Q: What does DFT-PBE give for L12 NiPt3 (space group Pm-3m, No. 221) (remark: not the ground state; doubtful)?
A: The net moment per formula unit is 1.35 μB.

Q: What does DFT-r2SCAN give for FeCoB (iron cobalt boride) (space group Ima2, No. 46)?
A: The net moment per formula unit is 3.62 μB.

Task: estimate the r²SCAN+SOC result for Ti2FeIr intermetallic (space group Fm-3m, No. 225).
Answer: net moment per formula unit 0.88 μB

Task: estimate the r²SCAN+rVV10 result for B2AsP (space group P-4m2, No. 115).
Answer: net moment per formula unit 0.00 μB

Q: What does DFT (LDA) give for Nb2MnFe intermetallic (space group P4/mmm, No. 123) (remark: another spin order may be lower)?
A: The net moment per formula unit is 0.74 μB.

Task: estimate the DFT-PBEsol result for manganous oxide (space group I-4m2, No. 119).
Answer: net moment per formula unit 0.00 μB

Q: What does DFT-r2SCAN give for GdY2Ag3In3 intermetallic (space group Amm2, No. 38) (remark: another spin order may be lower)?
A: The net moment per formula unit is 7.24 μB.

Q: What does DFT-r2SCAN give for Cs3LaF6 (cesium lanthanum fluoride) (space group R-3, No. 148)?
A: The net moment per formula unit is 0.00 μB.

Task: estimate the r²SCAN0 result for Hf7Sn8NbF48 (hafnium tin niobium fluoride) (space group I4/mmm, No. 139) (remark: the magnetic order is undecided).
Answer: net moment per formula unit 1.00 μB

Task: estimate the PBE0 result for Co2VGa (space group Fm-3m).
Answer: net moment per formula unit 2.0 μB

Q: What does DFT-r2SCAN give for Ta5W17GeSb (space group P4mm, No. 99)?
A: The net moment per formula unit is 0.00 μB.

Task: estimate the DFT-r2SCAN result for fluorite-type radium difluoride.
Answer: net moment per formula unit 0.00 μB

Q: What does r²SCAN+rVV10 give for NiSiSe (space group Pca21, No. 29)?
A: The net moment per formula unit is 0.00 μB.

Task: estimate the DFT-r2SCAN result for CaLu3CO3 (space group R3m).
Answer: net moment per formula unit 0.00 μB

Q: What does DFT-r2SCAN give for AgMnO2 (silver manganese oxide) (space group P63/mmc, No. 194) (remark: another spin order may be lower)?
A: The net moment per formula unit is 4.0 μB.

Q: What does r²SCAN+U+rVV10 give for TiSbO2(CO3) (space group P21/m, No. 11)?
A: The net moment per formula unit is 0.00 μB.